Simulation summary

formula & space group & system & functional & remark & result \\
\hline
Cd$_2$GeSiP$_4$ & I$\bar{4}$, no. 82 & - & DFT-r2SCAN & - & κ$_L$ along a at 300 K (BTE, r2SCAN) 13.32 W/(m K); lattice thermal cond. κ$_{latt}$ ∥ b (T = 300 K, r2SCAN, Boltzmann eq.) 13.32 W/(m K); c-axis lattice thermal conductivity at 300 K from the Boltzmann transport equation with r2SCAN 12.36 W/(m K); mean free path above which phonons carry half of the heat at 300 K (Boltzmann transport, r²SCAN) 501.6 nm; lattice contribution to the thermal conductivity at 300 K (directional average, single isotope per element, r2SCAN + BTE) 13.31 W/(m K); relative weight of four-phonon processes in the scattering of heat-conducting phonons at 300 K (r2SCAN Boltzmann transport) 9.6 % \\
cementite-type Cr$_3$C & - & isolated Ag solute atom & DFT-r2SCAN & it replaces Cr; with a chemical potential of 0.0 eV for the replaced atom & heat of solution with respect to the pure elemental solute 2.78 eV \\